First-principles data

crystal  space group  method  result  expt.
ZrCl3  C2/m  r2SCAN+rVV10 shifted to the HSE06 gap  refractive index at long wavelengths 2.13; electronic permittivity 4.54; refractive index at 589 nm 2.39; birefringence at long wavelengths 0.464; birefringence at 589 nm 0.928; onset of direct absorption at 1 per μm 1.47 eV  -
Cs3Ge2BO7  C2/c  r2SCAN shifted to the HSE06 gap  refractive index at long wavelengths 1.68; electronic permittivity 2.81; refractive index at 589 nm 1.70; birefringence at long wavelengths 0.006; birefringence at 589 nm 0.005; Abbe number 54  -
PuAgCaCl6  P-31c  r2SCAN+rVV10 shifted to the HSE06 gap  refractive index at long wavelengths 1.75; electronic permittivity 3.06; refractive index at 589 nm 1.77; birefringence at long wavelengths 0.040; birefringence at 589 nm 0.043; Abbe number 44  -
Sr6Au(CN2)2N3  P21212  r2SCAN shifted to the HSE06 gap  refractive index at long wavelengths 2.22; electronic permittivity 4.95; refractive index at 589 nm 2.44; birefringence at long wavelengths 0.309; birefringence at 589 nm 0.520; onset of direct absorption at 1 per μm 2.49 eV  -
K2AtF  P4/nmm  r2SCAN+rVV10 shifted to the HSE06 gap  refractive index at long wavelengths 1.72; electronic permittivity 2.94; refractive index at 589 nm 1.76; birefringence at long wavelengths 0.023; birefringence at 589 nm 0.027; Abbe number 25  -
AuCuCs2Br2Cl4  I4/mmm  r2SCAN+rVV10 shifted to the HSE06 gap  refractive index at long wavelengths 3.11; electronic permittivity 9.68; birefringence at long wavelengths 1.512; birefringence at 589 nm 1.073; onset of direct absorption at 1 per μm 0.93 eV; computed onset above band gap 0.06 eV  -
GaBa4ON3  Pbca  r2SCAN shifted to the HSE06 gap  refractive index at long wavelengths 2.36; electronic permittivity 5.56; refractive index at 589 nm 2.54; birefringence at long wavelengths 0.041; birefringence at 589 nm 0.066; onset of direct absorption at 1 per μm 2.50 eV  -
UZnSr2S5  Cmc21  r2SCAN shifted to the HSE06 gap  refractive index at long wavelengths 2.32; electronic permittivity 5.36; refractive index at 589 nm 2.59; birefringence at long wavelengths 0.192; onset of direct absorption at 1 per μm 2.12 eV  -
CaAg2TlCl8  P2/m  r2SCAN+rVV10 shifted to the HSE06 gap  refractive index at long wavelengths 3.20; electronic permittivity 10.2; refractive index at 589 nm 2.23; birefringence at long wavelengths 2.618; birefringence at 589 nm 1.016; onset of direct absorption at 1 per μm 0.57 eV  -
C10H6Br6HgN2  C2/m  r2SCAN+rVV10 shifted to the HSE06 gap  refractive index at long wavelengths 1.93; electronic permittivity 3.71; refractive index at 589 nm 1.99; birefringence at long wavelengths 0.235; birefringence at 589 nm 0.262; Abbe number 20  -
V2Bi4O11  Cm  r2SCAN shifted to the HSE06 gap with spin–orbit coupling  refractive index at long wavelengths 2.28; electronic permittivity 5.21; refractive index at 589 nm 2.38; birefringence at long wavelengths 0.024; birefringence at 589 nm 0.019; Abbe number 17  Bi2VO5.5 (alloy): refractive index 2.42 (visible range, exact wavelength not stated; sol-gel film annealed at 650 C, spectroscopic ellipsometry)
Rb5PSe4Cl2  Amm2  r2SCAN+rVV10 shifted to the HSE06 gap  refractive index at long wavelengths 1.82; electronic permittivity 3.33; refractive index at 589 nm 1.88; birefringence at long wavelengths 0.003; birefringence at 589 nm 0.001; Abbe number 18  -
CuCrAsO6  P42nm  r2SCAN+U shifted to the HSE06 gap  refractive index at long wavelengths 2.97; electronic permittivity 8.82; refractive index at 589 nm 2.87; birefringence at long wavelengths 0.002; birefringence at 589 nm 0.063; onset of direct absorption at 1 per μm 1.60 eV  -
Mn2BO3F  Pnma  r2SCAN+U shifted to the HSE06 gap  refractive index at long wavelengths 1.72; electronic permittivity 2.96; refractive index at 589 nm 1.74; birefringence at long wavelengths 0.041; birefringence at 589 nm 0.043; Abbe number 49  -
Ca2CuZn2As3  P63/mmc  r2SCAN shifted to the HSE06 gap  refractive index at long wavelengths 3.25; electronic permittivity 10.5; refractive index at 589 nm 3.87; birefringence at long wavelengths 0.143; birefringence at 589 nm 0.265; onset of direct absorption at 1 per μm 1.89 eV  -
Li2Se2O7  Pnma  r2SCAN shifted to the HSE06 gap  refractive index at long wavelengths 1.67; electronic permittivity 2.80; refractive index at 589 nm 1.69; birefringence at long wavelengths 0.012; birefringence at 589 nm 0.011; Abbe number 46  -
Bi2Sr3BaO  I4mm  r2SCAN+rVV10 shifted to the HSE06 gap  refractive index at long wavelengths 2.87; electronic permittivity 8.24; refractive index at 589 nm 3.47; birefringence at long wavelengths 0.098; birefringence at 589 nm 0.037; onset of direct absorption at 1 per μm 1.28 eV  -
RuLaCa2O6  P-1  r2SCAN shifted to the HSE06 gap  refractive index at long wavelengths 2.20; electronic permittivity 4.82; refractive index at 589 nm 2.31; birefringence at long wavelengths 0.059; birefringence at 589 nm 0.078; onset of direct absorption at 1 per μm 2.94 eV  -
Cu3HoPb2Sr2O8  P4/mmm  r2SCAN shifted to the HSE06 gap  refractive index at long wavelengths 2.44; electronic permittivity 5.96; refractive index at 589 nm 2.71; birefringence at long wavelengths 0.181; birefringence at 589 nm 0.315; onset of direct absorption at 1 per μm 2.26 eV  -
Ba2SiSe2S2  P21/m  r2SCAN+rVV10 shifted to the HSE06 gap  refractive index at long wavelengths 2.23; electronic permittivity 4.99; refractive index at 589 nm 2.33; birefringence at long wavelengths 0.079; birefringence at 589 nm 0.092; Abbe number 19  -
LiCdScF6  P-31c  r2SCAN shifted to the HSE06 gap  refractive index at long wavelengths 1.50; electronic permittivity 2.25; refractive index at 589 nm 1.51; birefringence at long wavelengths 0.016; birefringence at 589 nm 0.016; Abbe number 78  -
V2CuBaO7  Pnma  r2SCAN shifted to the HSE06 gap  refractive index at long wavelengths 1.97; electronic permittivity 3.87; refractive index at 589 nm 2.01; birefringence at long wavelengths 0.112; birefringence at 589 nm 0.113; Abbe number 32  -
Cu2AsO4Cl  P21/m  r2SCAN shifted to the HSE06 gap  refractive index at long wavelengths 1.94; electronic permittivity 3.77; refractive index at 589 nm 2.01; birefringence at long wavelengths 0.113; birefringence at 589 nm 0.138; Abbe number 17  -
Co2Gd2SrO7  P21  r2SCAN+U shifted to the HSE06 gap  refractive index at long wavelengths 2.50; electronic permittivity 6.27; refractive index at 589 nm 3.55; birefringence at long wavelengths 0.220; birefringence at 589 nm 1.343; onset of direct absorption at 1 per μm 1.94 eV  -